Simulation summary

| formula | symmetry | case | functional | remark | result |
|---|---|---|---|---|---|
| P2Se | P21/m | under biaxial strain of +1.5% in the (001) plane | PET-MAD-S 1.6+D3(BJ) (machine-learned potential) | - | lowest q = 0 optical phonon frequency ν_opt (minus sign if imaginary) 76.89 cm^-1 |
| FePSe | P21/c | electrons in the conduction band | r2SCAN + SOC | The undoped crystal's own electrons and holes change the coefficient by 10 μV/K or more up to 10¹⁹ per cm³ at 900 K, and the second set's often at heavier doping and lower temperature too. Those values hang on the gap, and on giving electrons and holes the same relaxation time. r2SCAN usually makes a gap too narrow | thermoelectric power at room temperature and a carrier density of 1e+18 cm⁻³ -767 uV/K; thermoelectric power at room temperature and a carrier density of 1e+19 cm⁻³ -569 uV/K; thermoelectric power at room temperature and a carrier density of 1e+20 cm⁻³ -372 uV/K; thermoelectric power at room temperature and a carrier density of 1e+21 cm⁻³ -188 uV/K |
| Ti4SnSiN2 | P-6m2 | neutral tin antisite on the titanium site (Sn_Ti) (site 2 of 2), simulation box of 32 atoms | HSE | - | DOS near EF (about ±0.4 eV) 0.439 states/eV per atom |
| Sc2PbSnO6 | R3 | (0001)-plane biaxial strain: +3%, cell clamped out of plane | SG4 | - | E_strained − E_unstrained 24.95 meV atom⁻¹; direction-averaged in-plane stress σip (positive for tension) 10.07 GPa |
| cubic BN(110)/La2SiO5(100) junction | - | - | r2SCAN+rVV10 with HSE06 band edges | - | VBO (BN relative to La2SiO5) 0.94 eV; CBO (BN relative to La2SiO5) 0.49 eV |
| FeGa2S4 | P-3m1 | - | r2SCAN+rVV10 | - | barrier height for layer gliding 1.60 meV/Å² |
| Sr4Pd2Ag5 | P2/m | - | r²SCAN | - | B0 44 GPa |
| C5H7BrO2 | P212121 | - | r2SCAN+rVV10 shifted to the HSE06 gap | - | index of refraction for a-polarized light (589 nm) 1.69; refractive index along the b axis at 589 nm 1.73; refractive index at 589 nm for light polarized along c 1.66 |